Computed values

According to HSE06 with spin–orbit coupling, rhombohedral BiYSe3 (R3m, rhombohedral) has a minimum electron effective mass m*e,min over all directions of 0.38 m_e, a maximum electron effective mass m*e,max over all directions of 0.83 m_e, a m*_DOS (electrons) of 0.63 m_e, a Nc at 300 K of 1.3e+19 cm⁻³, a hole effective mass mp* of 0.55 m_e and a mh* in the lightest direction of 0.45 m_e.
According to PBEsol, cubic PtRuP (F-43m, cubic) (+1% isotropic strain within the (110) plane) has a near-Fermi-level density of states (DOS, window half-width ≈ 0.2 eV) of 0.347 states/eV per atom, a mean magnitude of the group velocity on the Fermi surface of 8.340 10⁵ m/s, an E_strained − E_unstrained of 2.977 meV/atom and an average in-plane stress (tensile positive) of 3.507 GPa.
At the r2SCAN level, Ba4SrO(O2)4 (I4/mmm) shows a net magnetic moment μ of 0.00 μB/atom.
According to r2SCAN+rVV10, Na2LiTlCl4 (Cmcm) has an energy separation ΔE to the next valence band of 0.00 eV.